Calculated properties

Calculations on TaNbC (#156) with r2SCAN yield an energy above hull of 3 meV/atom, a cohesive energy of 7.98 eV/atom, a states at Fermi level of 0.23 per eV per atom, an unenhanced Sommerfeld coefficient of 1.62 mJ/(mol K²), a density of 11.33 g/cm³ and a formation energy with spin-orbit coupling of -0.648 eV/atom.
With r2SCAN, we obtain for GdMnFeGe$_2$ (#119) an energy above hull of 9 meV/atom, a cohesive energy of 4.44 eV/atom, a states at Fermi level of 0.20 per eV per atom, an unenhanced Sommerfeld coefficient of 2.35 mJ/(mol K²) and a density of 7.86 g/cm³.
With r²SCAN+U, we obtain for monoclinic La$_2$ZnMnO$_6$ a vibrational entropy (50 K) of 15 J/(mol K), a vibrational entropy (100 K) of 56 J/(mol K), a vibrational entropy (200 K) of 143 J/(mol K), a vibrational entropy (298 K) of 217 J/(mol K), a vibrational entropy (600 K) of 371 J/(mol K) and a vibrational entropy (1000 K) of 494 J/(mol K).
Calculations on Pt$_2$InGe (#59) with r2SCAN yield an energy above hull of 1 meV/atom, a cohesive energy of 4.99 eV/atom, a states at Fermi level of 0.34 per eV per atom, an unenhanced Sommerfeld coefficient of 3.16 mJ/(mol K²), a density of 12.94 g/cm³ and a formation energy with spin-orbit coupling of -0.544 eV/atom.
With r²SCAN+rVV10, we obtain for Cs$_3$BiO$_3$ (#198) a vibrational entropy (50 K) of 60.2 J/(mol K), a vibrational entropy (100 K) of 130.2 J/(mol K), a vibrational entropy (200 K) of 222.6 J/(mol K), a vibrational entropy (298 K) of 283.5 J/(mol K), a vibrational entropy (600 K) of 399.0 J/(mol K) and a vibrational entropy (1000 K) of 486.5 J/(mol K).
With PBEsol+DMFT, we obtain for YRh$_3$B$_2$ (#191) an electronic heat capacity coefficient γ of 5.670 mJ/(mol K²).
With PET-MAD, harmonic, at constant volume, on a structure that the potential relaxed and DFT didn't, we obtain for SbSiSe$_4$ (#12) a harmonic heat capacity at 298 K by a learned potential of 139.2 J/(mol K).
Calculations on Ti$_2$MoB$_2$ (#127) with r2SCAN yield an energy above hull of 21 meV/atom, a cohesive energy of 6.19 eV/atom, a states at Fermi level of 0.47 per eV per atom, an unenhanced Sommerfeld coefficient of 5.60 mJ/(mol K²) and a density of 6.19 g/cm³.
Calculations on Cu2InAlO4 (C2/m) with PET-OMAD-S (machine-learned potential) yield a lowest optical phonon at the zone centre (negative if imaginary) of 96.96 cm⁻¹, a mean linear thermal expansion coefficient at 300 K of 6.136 10⁻⁶/K, a mean Grüneisen parameter at 300 K of 0.977, a heat capacity at constant pressure at 300 K of 154.80 J/(mol K) and an entropy at 298.15 K of 168.80 J/(mol K).
With r2SCAN, we obtain for Pd2CuAl3 (P-3m1) an energy above hull of 15 meV/atom, a cohesive energy of 4.50 eV/atom, a states at Fermi level of 0.21 per eV per atom, an unenhanced Sommerfeld coefficient of 2.94 mJ/(mol K²) and a density of 7.17 g/cm³.
Calculations on V$_4$Te$_7$Se (#156) with PBEsol+DMFT yield an electronic heat capacity coefficient γ of 141.8 mJ/(mol K²).
Calculations on Sm3Os2O10 (P-1) with r2SCAN yield an energy above hull of 3 meV/atom, a states at Fermi level of 0.21 per eV per atom, an unenhanced Sommerfeld coefficient of 7.3 mJ/(mol K²), a density of 8.87 g/cm³, a net moment without 4f moments of 0.00 μB per formula unit and a formation energy with spin-orbit coupling of -2.491 eV/atom.
Calculations on ThNBr (#129) with r²SCAN+rVV10 yield an isochoric heat capacity (50 K) of 23.4 J/(mol K), an isochoric heat capacity (100 K) of 41.7 J/(mol K), an isochoric heat capacity (200 K) of 57.3 J/(mol K), an isochoric heat capacity (298 K) of 64.8 J/(mol K), an isochoric heat capacity (600 K) of 71.7 J/(mol K) and an isochoric heat capacity (1000 K) of 73.8 J/(mol K).
Calculations on Ba$_2$InTiS$_5$ (#36) with r²SCAN+rVV10 yield an isochoric heat capacity (50 K) of 67.5 J/(mol K), an isochoric heat capacity (100 K) of 135.0 J/(mol K), an isochoric heat capacity (200 K) of 191.7 J/(mol K), an isochoric heat capacity (298 K) of 207.9 J/(mol K), an isochoric heat capacity (600 K) of 220.5 J/(mol K) and an isochoric heat capacity (1000 K) of 223.2 J/(mol K).
With r2SCAN, we obtain for AgPtO$_2$ (#10) a vibrational entropy (50 K) of 17.2 J/(mol K), a vibrational entropy (100 K) of 40.0 J/(mol K), a vibrational entropy (200 K) of 76.4 J/(mol K), a vibrational entropy (298 K) of 105.2 J/(mol K), a vibrational entropy (600 K) of 166.0 J/(mol K) and a vibrational entropy (1000 K) of 214.8 J/(mol K).
With r2SCAN, we obtain for Al9ErNi3 (R32) an energy above hull of 0.0 meV/atom, a states at Fermi level of 0.17 per eV per atom, an unenhanced Sommerfeld coefficient of 5.3 mJ/(mol K²) and a density of 4.75 g/cm³.
Calculations on Th3SbAs3 (P213) with r²SCAN+rVV10, quasi-harmonic to first order, at constant pressure, with the electrons' part, if any yield a heat capacity at constant pressure at 300 K by r2SCAN of 171.5 J/(mol K).
With r2SCAN, we obtain for Zr3Sn (Pm-3m) an energy above hull of 30 meV/atom, a cohesive energy of 5.48 eV/atom, a states at Fermi level of 0.98 per eV per atom, an unenhanced Sommerfeld coefficient of 9.24 mJ/(mol K²), a density of 7.31 g/cm³ and a formation energy with spin-orbit coupling of -0.393 eV/atom.
With r2SCAN, we obtain for Mn$_2$Pt$_3$Al (#65) an energy above hull of 11 meV/atom, a cohesive energy of 5.38 eV/atom, a states at Fermi level of 0.20 per eV per atom, an unenhanced Sommerfeld coefficient of 2.82 mJ/(mol K²), a density of 13.67 g/cm³ and a formation energy with spin-orbit coupling of -0.840 eV/atom.
Calculations on Sc2InSe4 (Cmcm) with r2SCAN yield an isochoric heat capacity (50 K) of 67.2 J/(mol K), an isochoric heat capacity (100 K) of 124.6 J/(mol K), an isochoric heat capacity (200 K) of 158.9 J/(mol K), an isochoric heat capacity (298 K) of 167.3 J/(mol K), an isochoric heat capacity (600 K) of 172.9 J/(mol K) and an isochoric heat capacity (1000 K) of 173.6 J/(mol K).
Calculations on La$_2$SbS (#164) with r²SCAN+rVV10 yield an energy above hull of 45 meV/atom, a cohesive energy of 5.53 eV/atom, a states at Fermi level of 0.42 per eV per atom, an unenhanced Sommerfeld coefficient of 4.00 mJ/(mol K²), a density of 6.02 g/cm³ and a formation energy with spin-orbit coupling of -1.951 eV/atom.
With r2SCAN, we obtain for Sr$_2$AuAl$_4$Si$_3$ (#115) an energy above hull of 111 meV/atom, a cohesive energy of 3.91 eV/atom, a states at Fermi level of 0.26 per eV per atom, an unenhanced Sommerfeld coefficient of 6.2 mJ/(mol K²), a density of 4.53 g/cm³ and a formation energy with spin-orbit coupling of -0.375 eV/atom.
Calculations on LaCeBr4 (P2/m) with r²SCAN+rVV10 yield an energy above hull of 104 meV/atom, a cohesive energy of 4.34 eV/atom, a states at Fermi level of 0.67 per eV per atom, an unenhanced Sommerfeld coefficient of 9.48 mJ/(mol K²) and a density of 5.03 g/cm³.
Calculations on BaGdO3 (Imma) with r2SCAN yield an energy above hull of 121 meV/atom, a cohesive energy of 5.86 eV/atom, a states at Fermi level of 0.29 per eV per atom, an unenhanced Sommerfeld coefficient of 3.35 mJ/(mol K²) and a density of 6.80 g/cm³.
With r2SCAN, we obtain for NbPd$_2$Au$_6$ (#12) an energy above hull of 49 meV/atom, a cohesive energy of 4.04 eV/atom, a states at Fermi level of 0.61 per eV per atom, an unenhanced Sommerfeld coefficient of 12.96 mJ/(mol K²), a density of 16.25 g/cm³ and a formation energy with spin-orbit coupling of -0.145 eV/atom.
With r2SCAN, we obtain for BaRh$_2$ (#227) a vibrational entropy (50 K) of 22.5 J/(mol K), a vibrational entropy (100 K) of 59.4 J/(mol K), a vibrational entropy (200 K) of 106.5 J/(mol K), a vibrational entropy (298 K) of 135.3 J/(mol K), a vibrational entropy (600 K) of 187.2 J/(mol K) and a vibrational entropy (1000 K) of 225.3 J/(mol K).
Calculations on LaAgZn$_2$Al (#44) with r2SCAN yield an energy above hull of 49 meV/atom, a cohesive energy of 3.02 eV/atom, a states at Fermi level of 0.54 per eV per atom, an unenhanced Sommerfeld coefficient of 6.40 mJ/(mol K²) and a density of 6.55 g/cm³.
With PBEsol+DMFT, we obtain for HfRhPtZn (#119) an electronic heat capacity coefficient γ of 2.632 mJ/(mol K²).
With PET-OMat, harmonic, at constant volume, on a structure that the potential relaxed and DFT didn't, we obtain for BiCoGaO$_6$ (#150) a harmonic heat capacity at 298 K by a learned potential of 172.8 J/(mol K).
Calculations on Pd$_3$Zn$_4$ (#166) with r2SCAN yield an energy above hull of 88 meV/atom, a cohesive energy of 3.04 eV/atom, a states at Fermi level of 0.39 per eV per atom, an unenhanced Sommerfeld coefficient of 6.37 mJ/(mol K²) and a density of 9.08 g/cm³.
Calculations on LaAg2Sb2 (Cmcm) with r²SCAN+rVV10 yield an energy above hull of 39 meV/atom, a cohesive energy of 3.88 eV/atom, a states at Fermi level of 0.31 per eV per atom, an unenhanced Sommerfeld coefficient of 3.65 mJ/(mol K²), a density of 8.09 g/cm³ and a formation energy with spin-orbit coupling of -0.651 eV/atom.
Calculations on LaRu$_2$SiAs (#107) ((001) biaxial strain, ε = -1%) with PBEsol+DMFT yield an electronic heat capacity coefficient γ of 5.205 mJ/(mol K²).